First-principles data

DFT (r2SCAN) predicts that CaAu2In3 (space group Pmc21) has a cell volume of 276.5 Å³ and a number of atoms in the cell of 12.

hybrid DFT (HSE06) predicts that InAl2SbAs2 (space group Immm) has a conventional cell volume of 260.4 Å³ and a number of atoms in the cell of 12.